crystal  symmetry  functional  unit cell volume (Z = 2) [Å³]  volume per atom [Å³]
CuAgAuZn  I-4m2  r²SCAN  119.7  14.96